Computed values

Formula; Space group; Method; Shear modulus G [GPa]; Elastic modulus [GPa]
orthorhombic Al5Si; #65; DFT (r2SCAN); 32; 85